Calculated properties

crystal  symmetry  case  method  remark  result
sodium gold oxide Na<sub>6</sub>Au<sub>2</sub>O  Fm-3m, No. 225  -  r²SCAN  -  volume-normalised absorption cross-section of a small spherical particle in water over 400–700 nm 28 μm²/μm³; volume-normalised absorption cross-section of a small spherical particle in water over 700–1350 nm 17 μm²/μm³
RbScCr2O8  P-3m1  -  r²SCAN  -  energy separation between the two highest valence bands 0.08 eV
Ca<sub>5</sub>Cr<sub>3</sub>O<sub>12</sub>Cl  P6<sub>3</sub>, No. 173  -  r²SCAN+U  -  magnetization M 0.05 Bohr magnetons per atom
CuHgBeGaTe<sub>4</sub>  I-4, No. 82  (0 0 1) facet  r²SCAN+rVV10  -  γ<sub>surf</sub> 0.51 J/m^2
HfZrO4  Pc  F on O's site next to Si on Hf's site, an ordered alloy  HSE  some electrons of F_O–Si_Hf(-3) may be the host's own; another spin is within 0.1 eV  total magnetic moment in charge state -3 0 μ_B
lithium calcium copper nitride Li<sub>3</sub>CaCuN<sub>2</sub>  Imma, No. 74  -  r²SCAN  -  calculated band-gap energy 0.31 eV
R32 Ni3S2(10-11) on R-3m PdCoO2(01-15)  -  -  r²SCAN+rVV10  -  W<sub>sep</sub> 1.78 J/m^2; closest atomic contact across the interface 2.12 angstrom; contact potential difference Φ(film) − Φ(substrate) 0.392 eV
aluminum tin telluride Al<sub>2</sub>SnTe  I-42d, No. 122  -  r²SCAN  -  powder d<sub>eff</sub> 88.2 pm/V; maximum second-order NLO coefficient d for co-polarized fundamental and SH waves 121 pm/V; Miller coefficient 0.079 pm/V
SrLaAsSe  R3m, No. 160  selenium vacancy defect  HSE  further charges may be stable  (2+/+) CTL above the VBM 0.82 eV; (2+/+) CTL below the CBM 0.55 eV
Ge  -  substitutional zinc  r²SCAN with HSE06 band edges  further charges may be stable  unpaired electron number in the q = -1 state 1; unpaired electron number in the q = -2 state 0.00
C<sub>2</sub>H<sub>6</sub>O<sub>2</sub>S  Cmcm, No. 63  -  r²SCAN+rVV10  -  C<sub>44</sub> 11.7 GPa; C<sub>55</sub> 8.6 GPa; C<sub>66</sub> 9.3 GPa
lithium manganese titanium fluoride LiMnTiF<sub>6</sub>  P321, No. 150  -  r²SCAN+U shifted to the HSE06 gap  -  direct-transition absorption onset at α = 1 × 10⁴ cm⁻¹ 3.45 eV; calculated absorption onset relative to the band gap 0.08 eV; direct-transition absorption onset at α = 10 × 10⁴ cm⁻¹ 5.85 eV; α<sub>dir</sub>(589 nm) 0.00 per μm; ideal PCE at 0.5 μm absorber thickness (direct transitions only) 0.4 %
lithium magnesium osmium hydride LiMg<sub>4</sub>Os<sub>2</sub>H<sub>13</sub>  P6<sub>3</sub>/mmc, No. 194  dysprosium substituting for lithium, chemical potential limit: equilibrium with host decomposition phases  r²SCAN with HSE06 band edges  further charges may be stable  defect formation energy of the +2 charge state for E<sub>F</sub> at the valence band edge -5.09 eV; defect formation energy of the +1 charge state for E<sub>F</sub> at the valence band edge -1.43 eV; defect formation energy of the 0 charge state for E<sub>F</sub> at the valence band edge 2.47 eV; defect formation energy of the -1 charge state for E<sub>F</sub> at the valence band edge 6.31 eV
lanthanum cobalt silicide LaCoSi<sub>2</sub>  R-3m, No. 166  -  the RPA on formation and cohesion (on r²SCAN's orbitals)  from ferromagnetic hcp Co  energy of formation from the elements within the RPA -0.67 eV per atom
strontium aluminum sulfide Sr<sub>2</sub>Al<sub>2</sub>S<sub>5</sub>  C2/c, No. 15  iron substituting for aluminum  derived from HSE06, and from the study of a defect (r²SCAN, against HSE06's band edges)  -  separation of the Fe acceptor level E<sub>A</sub> from the nearer of E<sub>V</sub> and E<sub>C</sub> 2.19 eV
half-Heusler DyPtSb  -  antimony vacancy defect, in the growth limit that most favours this defect  r²SCAN with HSE06 band edges  further charges may be stable  ΔH<sub>f</sub> (E<sub>F</sub> = E<sub>VBM</sub> + E<sub>g</sub>/2) 3.03 eV
TlAgUSe3  Cmcm  -  r²SCAN+rVV10  -  thallium 6s occupation number per atom 1.9; thallium 6p occupation number per atom 0.9; silver 4d occupation number per atom 9.7; uranium 6d occupation number per atom 2.4
strontium aluminum sulfide SrAl<sub>2</sub>S<sub>4</sub>  I422, No. 97  -  r²SCAN  without LO-TO splitting  maximum zone-center phonon frequency (no LO-TO splitting) 518 1/cm
Rb<sub>2</sub>NaCo(CN)<sub>6</sub>  P2<sub>1</sub>/c, No. 14  -  r²SCAN  -  centroid of the Rb-projected phonon DOS 62 1/cm; centroid of the Na-projected phonon DOS 175 1/cm; centroid of the Co-projected phonon DOS 340 1/cm; centroid of the C-projected phonon DOS 733 1/cm; centroid of the N-projected phonon DOS 507 1/cm
φ-AgIn<sub>2</sub>  I4/mcm, No. 140  1 GPa  GGA-PBEsol  without LO-TO splitting  maximum zone-center phonon frequency (no LO-TO splitting) 179 1/cm
zirconium molybdenum carbide ZrMoC<sub>2</sub>  R-3m, No. 166  -  r²SCAN  -  ρλ along the worst axis 16.8 ×10⁻¹⁶ Ω m²
InSbH<sub>6</sub>  Fm-3m, No. 225  -  PET-MAD-S 1.6 (machine-learned potential)  -  atomic volume 14.9 Å3/atom
intermetallic RbAu<sub>4</sub>Ga<sub>4</sub>  I4/m, No. 87  -  r²SCAN  -  first-neighbor distance r(Au–Ga) 2.59 angstrom; first-neighbor distance r(Rb–Au) 3.40 angstrom
intermetallic WFe<sub>2</sub>Ir  P4/mmm, No. 123  -  r²SCAN  -  magnitude of the Fe spin magnetic moment with spin-orbit coupling 2.36 μ_B